Calculated properties

r²SCAN+rVV10 run on NpY3Tl4Se8 in R-3m finished: sizes of spin moments (with spin-orbit coupling, Np) = 3.56 μB, net spin moment (with spin-orbit coupling) = 3.87 μB per formula unit
r²SCAN with spin–orbit coupling run on MnCs2Se3 in Cmcm finished: orbital moments (spins along c, Mn) = 0.052 μB
DFT (r2SCAN) run on (001)-oriented Sn2Pr surface in Cmmm, top layer a half layer of Pr2Sn, then 3 Sn finished: surface energy = 1.03 J/m2
DFT (PBEsol) run on Cu2Ga2TeS3 in C2 finished: mean electron effective mass = 0.10 m_e
DFT (r2SCAN) run on Ga2Zn3Y2 in C2/m finished: field gradient Vzz (Y) = 2.98 ×10²¹ V/m², field gradient's asymmetry (Y) = 0.16, field gradient Vzz (Ga) = -6.96 ×10²¹ V/m², field gradient's asymmetry (Ga) = 0.89, quadrupole coupling size (Ga) = 28.8 MHz, highest NQR line (Ga) = 16.2 MHz
RPA@r²SCAN run on K2ScH5 in P4/mmm finished: formation energy = -0.33 eV/atom
DFT (r2SCAN) run on Fe5Mn5Si6 in Amm2 finished: shear modulus = 81 GPa
r²SCAN+rVV10 run on Bi2Mg2Sr in P-3m1 finished: volume = 31.6 Å³/atom
HSE06+D3 run on Be2PoTe in Pna2_1 finished: volume = 22.4 Å³/atom
r²SCAN+rVV10 run on TlPuH2Br8 in P-1 finished: sizes of spin moments (with spin-orbit coupling, Pu) = 3.27 μB
r²SCAN+rVV10 run on PaCs2I4Br2 in C2/m finished: electron mass (along a) = 13 m_e, electron mass (along b) = 29 m_e
DFT (r2SCAN) run on alpha-hexacelsian (Al2BaSi2O8), (10-10) face, top layer a half layer of BaO2, then AlSiO finished: filled surface states above valence top = 2.80 eV, empty surface states below conduction bottom = 0.52 eV, tensile surface stress averaged over directions = 0.7 N/m
r²SCAN+rVV10 run on CrPSe3S in C2/m, temp. 600 K finished: lattice thermal conductivity = 2.0 W/(m K), isotopically pure lattice thermal conductivity = 2.0 W/(m K), lattice thermal conductivity in 100 nm grains = 1.5 W/(m K), lattice thermal diffusivity = 1.2 mm²/s, isochoric heat capacity = 1.75 MJ/(m³ K), heat capacity weighted anharmonic linewidth percent of frequency = 2.4
r²SCAN with spin–orbit coupling run on kesterite SnMgCu2Se4, electrons as charge carriers (remark: The undoped crystal's own electrons and holes change the coefficient by 10 μV/K or more up to 10¹⁸ per cm³ at 600 K and up to 10¹⁹ at 900 K, and the second set's often at heavier doping and lower temperature too. Those values hang on the gap, and on giving electrons and holes the same relaxation time. r2SCAN usually makes a gap too narrow. HSE06 gives these bands a gap of 0.93 eV) finished: Seebeck coefficient at 600 K (doping 1e+18 per cm³) = -183 μV/K, Seebeck coefficient at 600 K (doping 1e+19 per cm³) = -153 μV/K, Seebeck coefficient at 600 K (doping 1e+20 per cm³) = -112 μV/K
DFT (r2SCAN) run on CoHfSi in P4/nmm finished: interband ε2 (3 eV) = 8.8, interband ε2 (5 eV) = 8.2
DFT (r2SCAN) run on InCuDy in P-62m finished: unscreened plasma energy of free electrons = 3.72 eV, least unscreened plasma energy over polarisations = 2.47 eV, lowest plasmon = 13.35 eV, sunlight absorbed by an opaque piece = 43 %, daylight through a 10 nm film = 25 %, width of hyperbolic range = 0.00 eV
DFT (r2SCAN) run on ZnMgO2 in Pna2_1 finished: band gap's slope at 300 K (by vibrations at a fixed lattice) = -0.53 meV/K, band gap's zero point shift (by vibrations at a fixed lattice) = -364 meV, band gap's shift at 300 K (by vibrations at a fixed lattice) = -451 meV
DFT (PBEsol) run on (110)-oriented TaCs2Br2I4 surface in C2/m, thickness t = 6.4 Å finished: work function = 3.75 eV
LDA (VWN) run on NbHf2Se2Te4 in P3m1 finished: density of states within about 0.2 eV of the Fermi level = 0.409 states/eV per atom
DFT (r2SCAN) run on Ti10Sb6P in P-31m finished: mean Bader charge (Ti) = 1.11 e, mean Bader charge (Sb) = -1.56 e, mean Bader charge (P) = -1.74 e
HSE06 with spin–orbit coupling run on Ag3PTe4 in Pmn2_1 finished: undoped conductivity over relaxation time (a, 300 K) = 4.7e-05 ×10¹⁸ per Ω m s, undoped conductivity over relaxation time (a, 600 K) = 0.026 ×10¹⁸ per Ω m s, undoped conductivity over relaxation time (a, 900 K) = 0.30 ×10¹⁸ per Ω m s, undoped conductivity over relaxation time (b, 300 K) = 2.5e-05 ×10¹⁸ per Ω m s, undoped conductivity over relaxation time (b, 600 K) = 0.011 ×10¹⁸ per Ω m s, undoped conductivity over relaxation time (b, 900 K) = 0.12 ×10¹⁸ per Ω m s
hybrid DFT (HSE06) run on CaTe2O5 in P21/c finished: calculated band gap = 4.72 eV
r²SCAN+rVV10 with HSE06 band edges run on Sr4SbAsO in I4mm, oxygen vacancy (remark: further charges may be stable) finished: emission width at 300 K (hole capture at charge 0) = 0.31 eV
DFT (r2SCAN) run on (100)-oriented FeLaSi2 surface in Cmcm, top layer FeLaSi2, then FeLaSi2 finished: tensile surface stress averaged over directions = 1.5 N/m
DFT (r2SCAN) run on Li8N2Te in I41md (remark: signs depend on the cell's orientation) finished: piezoelectric stress coefficient (e15) = 0.43 C/m², piezoelectric stress coefficient (e31) = 0.12 C/m², piezoelectric stress coefficient (e33) = 0.05 C/m²
HSE06+D3 run on LaFBr2 in P6_3/mmc, uniaxially strained by +1.5% along [11-20] (remark: doubtful: the cell may not be fully relaxed) finished: volume = 27.7 Å³/atom
DFT (r2SCAN) run on PtBa2Ge in Amm2 finished: permittivity at 633 nm (ε1) = 5.0, permittivity at 633 nm (ε2) = 8.2
DD-r²SCANH run on RhRbSe2 in R3m finished: calculated band gap = 1.61 eV
r²SCAN+rVV10 run on SnGaAgO2 in P-1 finished: volume = 14.7 Å³/atom
DFT (r2SCAN) run on Al2Pt5La in Immm (remark: metallic, and in good metals electrons carry most of the heat) finished: bulk over shear modulus = 2.65, longitudinal sound speed = 4.24 km/s, transverse sound speed = 2.13 km/s, mean sound speed = 2.39 km/s, Debye temperature = 273 K, minimum lattice thermal conductivity = 0.70 W/(m K)
DFT (LDA) run on BiSb3P4Te4 in P1 finished: volume = 28.4 Å³/atom
r²SCAN+rVV10 shifted to the HSE06 gap run on AgP3S6 in P2/c finished: refractive index at long wavelengths = 2.70, electronic permittivity = 7.29, refractive index at 589 nm = 2.98, birefringence at long wavelengths = 0.504, birefringence at 589 nm = 0.762, onset of direct absorption at 1 per μm = 2.76 eV